{"compound": "CrSeI", "space_group": "I41md", "method": "HSE06", "calculated direct band gap [eV]": 1.60}
{"compound": "PuHCl₆", "space_group": "C2/c", "method": "HSE06", "calculated direct band gap [eV]": 2.06}